First-principles data

DFT (PBEsol) gives Cd$_{2}$PbRb$_{2}$Te$_{4}$ (C2/m) a lowest optical phonon at the zone centre (negative if imaginary) of 32.20 cm⁻¹, a mean electronic relative permittivity of 7.802 and a long-wavelength refractive index (mean over directions) of 2.793.

r2SCAN meta-GGA gives AlZn$_{4}$Pd$_{3}$La$_{2}$ (P$\bar{4}$m2) an elastic constant (C11) of 111 GPa, an elastic constant (C12) of 71.9 GPa, an elastic constant (C13) of 88.6 GPa, an elastic constant (C33) of 122 GPa, an elastic constant (C44) of 29.6 GPa and an elastic constant (C66) of 12.8 GPa.

HSE06 hybrid DFT predicts that the (001) ErAsTe surface (Pnma) (Er-terminated, with Te beneath, from the bulk band edges) (remark: 4f levels left out) has a surface electron affinity of 4.07 eV.

r2SCAN meta-GGA gives MgZrO3 (R3c) an elastic constant (C11) of 300 GPa, an elastic constant (C12) of 126 GPa, an elastic constant (C13) of 93.0 GPa, an elastic constant (C33) of 244 GPa, an elastic constant (C44) of 91.6 GPa and an elastic constant (C14) of 6.1 GPa.

r2SCAN meta-GGA gives W$_{4}$NbTa$_{4}$ (I4/mmm) an absorption of a small sphere in water (400 to 700 nm) of 13 μm²/μm³ and an absorption of a small sphere in water (700 to 1350 nm) of 5.1 μm²/μm³.

r2SCAN+rVV10 predicts that Zr$_{6}$Cs$_{4}$BBr$_{17}$ (P$\bar{4}$2$_{1}$m) has an electron density of states mass of 9.7 m_e, an effective density of conduction states at 300 K of 7.6e+20 per cm³, a distance to the next conduction band of 0.00 eV, a hole mass of 5.3 m_e, a hole density of states mass of 3.3 m_e and an effective density of valence states at 300 K of 1.5e+20 per cm³.

In the lab, HgGdCsSe3 (Cmcm) shows a band gap of 2.54 eV (orthorhombic, single crystal, (010) face). r2SCAN+rVV10 predicts that HgGdCsSe$_{3}$ (Cmcm) has a computed band gap of 1.85 eV.

PET-OMat-S (machine-learned potential) predicts that ordered Mg$_{0.25}$Hg$_{0.5}$Zn$_{0.25}$S (R3m) has a shear modulus (Hill average) of 19.84 GPa, a Young's modulus (Hill average) of 53.10 GPa, an elastic constant C11 of 85.06 GPa, an elastic constant C12 of 40.34 GPa, an elastic constant C13 of 36.07 GPa and an elastic constant C33 of 97.08 GPa.

r2SCAN meta-GGA predicts that Pt$_{4}$ScSr$_{2}$Ge$_{3}$ (P$\bar{4}$m2) (remark: metallic, and in good metals electrons carry most of the heat) has a bulk over shear modulus of 3.35, a longitudinal sound speed of 3.87 km/s, a transverse sound speed of 1.79 km/s, a mean sound speed of 2.01 km/s, a Debye temperature of 220 K and a minimum lattice thermal conductivity of 0.56 W/(m K).

r2SCAN meta-GGA predicts that BeKAs (Pnma) has an electron density of states mass of 1.9 m_e, an effective density of conduction states at 300 K of 6.8e+19 per cm³, a distance to the next conduction band of 0.00 eV, a hole mass of 0.43 m_e, a hole density of states mass of 2.7 m_e and an effective density of valence states at 300 K of 1.1e+20 per cm³.

DFT (PBEsol) gives Mo4GeC2As (P-6m2) (on the lattice of Cr4GeC2As) a computed band gap of 0.00 eV.

r2SCAN meta-GGA gives bilayer iridate Ir$_{2}$Sr$_{3}$O$_{7}$ (I4/mmm) a permittivity at 633 nm (ε1) of 3.9 and a permittivity at 633 nm (ε2) of 0.52.

r2SCAN+rVV10 predicts that ThLi$_{2}$P$_{2}$ (P$\bar{3}$m1) (temperature: 300, grain: 50) has a lattice thermal conductivity along c at 300 K by the Boltzmann equation in r2SCAN of 6.29 W/(m K) and a share of the lattice thermal conductivity in r2SCAN with dispersion forces at 300 K that is left in grains of 50 nm of 43 %.

Stillinger-Weber (force field) gives Cd2Hg3Zn3Se8 (P3m1) a lowest optical phonon at the zone centre (negative if imaginary) of 19.77 cm⁻¹.

r2SCAN+U predicts that Sr₂MnCrO₆ (P4/mmm) has a nearest neighbours (Cr–O) of 1.89 Å, a nearest neighbours (Mn–O) of 1.89 Å and a nearest neighbours (Sr–O) of 2.69 Å.

r2SCAN meta-GGA predicts that Al$_{4}$PtSr (Cmcm) has a formation energy of -0.62 eV per atom.